Simulation summary

Sc2RhGa (space group Fm-3m) | r²SCAN | reflection dip wavelength λ_dip: 560 nm | dip reflectivity R_dip: 26 %
Zr3N2 (space group R-3c) | HSE06 | calculated Eg: 0.0 eV
TiSnO4 (space group Cm), T = 300 K | r²SCAN | intragranular κ_lat along the a axis (grain size 100 nm): 5.2 W/m-K | lattice thermal conductivity κL of an individual 100 nm crystallite along the b axis: 6.6 W/m-K | κL ∥ c (within one 100 nm grain): 4.8 W/m-K
FeWO4 (space group Cmmm) | r2SCAN+U shifted to the HSE06 gap | calculated blueshift of the absorption onset from the bandgap: 0.60 eV | direct absorption onset at α = 10 μm⁻¹: 2.53 eV | coefficient of direct absorption for 589 nm light: 2.8 per μm | theoretical maximum power conversion efficiency of a 0.5 μm thick solar cell from direct absorption: 14.7 %
C40 TaSi2 (space group P6422), (20-21) surface | r²SCAN | E_surf: 2.3 J m-2
Ni3Zn (space group Pm-3m), on the lattice of Ni3Al | r²SCAN | lowest optical phonon frequency at Γ (imaginary shown as negative): 188.7 1/cm
Sr3Sc2O7 (space group I4/mmm), cell parameters taken from Ba3Sc2O7 | PBEsol | mean density of states in a window of roughly ±0.4 eV centred on EF: 0.956 states/eV per atom
MoNi2Au (space group P4/mmm) | r²SCAN | imaginary part of the dielectric constant due to interband transitions at 3 eV: 20 | imaginary part of the dielectric constant due to interband transitions at 5 eV: 6.6
Y6Zn2Bi (space group Immm) | r²SCAN | plasma energy ħω_p: 1.46 eV | root-mean-square Fermi velocity: 1.98 ×10⁵ m/s | ρ·λ: 49.7 ×10⁻¹⁶ Ω m² | lowest plasma frequency ωp: 1.15 eV | maximum plasma energy ħω_p: 1.75 eV | ρ × λ (best axis): 40.8 ×10⁻¹⁶ Ω m²
(001)-oriented rock-salt USb surface, 9.1-Å-thick slab | rMS-RPBEl | mean density of states in a window of roughly ±0.2 eV centred on EF: 1.776 states/eV per atom | spin polarisation near the Fermi level: 80.18 % | highest spin magnetic moment among all atomic sites: 2.498 μ_B
HgCdTe2 (space group Pbcn) | r2SCAN+rVV10 | bulk modulus B: 21 GPa
ScInO3 (space group R-3), O_{i}, at the allowed chemical potentials that minimize its formation energy | r2SCAN with HSE06 band edges | formation energy at the VBM for charge state +2: 1.30 eV | formation energy at the VBM for charge state +1: 1.75 eV | formation energy at the VBM for charge state 0: 2.69 eV | formation energy at the VBM for charge state -1: 5.88 eV | formation energy at the VBM for charge state -2: 8.76 eV
CsBeF3 (space group Pnma) | r²SCAN | frequency of the strongest IR mode: 919 1/cm | absolute infrared intensity of the most intense band: 503 km/mol | total infrared intensity: 1610 km/mol | highest polar LO phonon frequency: 994 1/cm
SrMg4AgZn2 (space group R-3m) | r²SCAN | EFG Vzz (Zn): 1.02 ×10²¹ V/m² | asymmetry parameter of the electric field gradient at Zn: 0.00 | magnitude of CQ(Zn): 3.01 MHz | highest nuclear quadrupole resonance frequency of zinc: 0.902 MHz
(100)-oriented SrZn3 surface (space group Pmmn), 8.6-Å-thick slab | OFR2 | calculated Eg: 0.0 eV
AgZnInTe3 (space group I-42d) | r2SCAN+rVV10 | modulus of elasticity in shear: 17 GPa | Young's modulus (Y): 45 GPa